Calculated properties

Formula & Symmetry & System & Functional & Share of the lattice thermal conductivity that is tunnelling between modes at 300 K by the Boltzmann equation in r2SCAN, with one element's mass changed [%] & Share of the heat-carrying phonons' scattering that is by four-phonon collisions at 300 K by the Boltzmann equation in r2SCAN, with one element's mass changed [%] & Free path beyond which half of the heat is carried at 300 K by the Boltzmann equation in r2SCAN, with one element's mass changed [nm] & Lattice thermal conductivity along a at 300 K by the Boltzmann equation in r2SCAN, with one element's mass changed [W/(m K)] & Lattice thermal conductivity along b at 300 K by the Boltzmann equation in r2SCAN, with one element's mass changed [W/(m K)] & Lattice thermal conductivity along c at 300 K by the Boltzmann equation in r2SCAN, with one element's mass changed [W/(m K)] \\
\hline
KTa$_{3}$O$_{8}$ & P2$_{1}$/c, no. 14 & temperature: 300, mass of: K, mass: 23.0 & Boltzmann equation in r2SCAN, with K's mass set to 23 & 26.73 & 8.6 & 17.5 & 1.63 & 3.28 & 1.49 \\
Sr6ZrO8 & Fm-3m & temperature: 300, mass of: O, mass: 70.0 & Boltzmann equation in r2SCAN, with O's mass set to 70 & 9.00 & 10.0 & 16.4 & 3.72 & 3.72 & 3.72 \\
Sc$_{2}$SeS$_{2}$ & Immm, no. 71 & temperature: 300, grain: 20, mass of: Sc, mass: 167.3 & Boltzmann equation in r2SCAN+rVV10, with Sc's mass set to 167.3 & 1.45 & 10.9 & 76.8 & 7.52 & 6.98 & 4.62 \\
rhombohedral lithium metaniobate & R3c, no. 161 & temperature: 300, mass of: Nb, mass: 180.9 & Boltzmann equation in r2SCAN, with Nb's mass set to 180.9 & 8.66 & 7.5 & 16.6 & 4.27 & 4.27 & 5.73 \\
gallium antimonate & P2$_{1}$/c, no. 14 & temperature: 300, mass of: Sb, mass: 69.7 & Boltzmann equation in r2SCAN, with Sb's mass set to 69.7 & 2.10 & 5.2 & 40.3 & 18.77 & 15.99 & 20.06 \\